Computed values

LaMoN3 (space group C2/c)
functional: r²SCAN
stiffness matrix element C11: 121 GPa
stiffness matrix element C12: 76.3 GPa
stiffness matrix element C13: 66.3 GPa
stiffness matrix element C22: 126 GPa
stiffness matrix element C23: 50.3 GPa
stiffness matrix element C33: 250 GPa

LaMgCuGa2 (space group I-4m2)
functional: r²SCAN
stiffness matrix element C11: 128 GPa
stiffness matrix element C12: 40.2 GPa
stiffness matrix element C13: 51.1 GPa
stiffness matrix element C33: 106 GPa
stiffness matrix element C44: 52.0 GPa
stiffness matrix element C66: 46.4 GPa

AsSe4Te (space group C2/m)
functional: r²SCAN+rVV10
stiffness matrix element C44: 26.4 GPa
stiffness matrix element C55: 11.3 GPa
stiffness matrix element C66: 6.4 GPa
stiffness matrix element C15: -0.7 GPa
stiffness matrix element C25: 1.4 GPa
stiffness matrix element C35: -12.2 GPa

F2O4Pb2Se (space group C2/c)
functional: r²SCAN
stiffness matrix element C46: 4.6 GPa

Ag4BaSr3 (space group Pm)
functional: r²SCAN
stiffness matrix element C44: 17.1 GPa
stiffness matrix element C55: 13.8 GPa
stiffness matrix element C66: 18.3 GPa
stiffness matrix element C15: 0.4 GPa
stiffness matrix element C25: 0.2 GPa
stiffness matrix element C35: -0.7 GPa

TiTa2Ir (space group Ama2)
functional: r²SCAN
stiffness matrix element C44: 148 GPa
stiffness matrix element C55: 86.5 GPa
stiffness matrix element C66: 87.2 GPa

CuIn4IrSr2 (space group Amm2)
functional: r²SCAN
stiffness matrix element C11: 95.5 GPa
stiffness matrix element C12: 54.2 GPa
stiffness matrix element C13: 28.4 GPa
stiffness matrix element C22: 107 GPa
stiffness matrix element C23: 38.1 GPa
stiffness matrix element C33: 63.6 GPa

WMnAl (space group I4mm)
functional: r²SCAN
stiffness matrix element C11: 336 GPa
stiffness matrix element C12: 72.3 GPa
stiffness matrix element C13: 128 GPa
stiffness matrix element C33: 278 GPa
stiffness matrix element C44: 133 GPa
stiffness matrix element C66: 151 GPa